Computed values

DFT-r2SCAN gives ScSn (Cmcm) a CIELAB lightness L* of 71, a CIELAB a* of 5, a b* coordinate in CIELAB colour space of -4 and a chroma in the CIE L*a*b* colour space of 6.
r2SCAN with HSE06 band edges predicts that a C dopant on a P site (CP) in As3 P1 Si2 Zn2 (No. 5) (in the growth that favours it most) has a formation energy in the 0 charge state with the Fermi level at the valence band maximum of 2.30 eV and a formation energy in the -1 charge state with the Fermi level at the valence band maximum of 2.33 eV.
DFT-r2SCAN gives Hf1 O2 (No. 137) an ε_STH − ε_VBM of 2.12 eV, a self-trapping energy of the hole polaron of 0.58 eV and a STH level depth on oxygen of 2.12 eV.
HSE06 + SOC predicts that n-type carriers in Bi2 Ca1 F12 (No. 2) has a S (600 K, doping 1e+18 cm⁻³) of -599 uV/K, a S (600 K, doping 1e+19 cm⁻³) of -401 uV/K, a S (600 K, doping 1e+20 cm⁻³) of -210 uV/K and a S (600 K, doping 1e+21 cm⁻³) of -57 uV/K.
OFR2 predicts that Al1 As5 In4 (No. 160) has a ΔHf of -0.35 eV atom⁻¹.
PBEsol+DMFT predicts that Mg2CrMoN4 (P-3m1) (2 + 2 superlattice) has a highest long-lived on-site d-electron moment in the paramagnetic (PM) phase of 0.168 Bohr magnetons, a largest instantaneous d-shell magnetic moment of 1.872 Bohr magnetons and a quasiparticle mass renormalisation of 1.361.
r2SCAN with HSE06 band edges predicts that a Cu-site vacancy (VCu) in Cu2 Te3 Ti1 (No. 12) (site 4i at 0.29 0 0.57) has a transition level ε(0/−) measured from the VBM of 0.01 eV and a transition level ε(0/−) measured down from the CBM of 0.38 eV.
DFT-r2SCAN predicts that Pr2 Sn1 Zn5 (No. 63) (remark: metallic, and in good metals electrons carry most of the heat) has a bulk modulus divided by modulus of rigidity of 1.57, a speed of sound (longitudinal) of 4.39 km s⁻¹, a speed of sound (transverse waves) of 2.58 km s⁻¹, a mean sound speed of 2.86 km s⁻¹, a Debye temp. of 309 K and an amorphous limit of the lattice thermal conductivity of 0.70 W/(m K).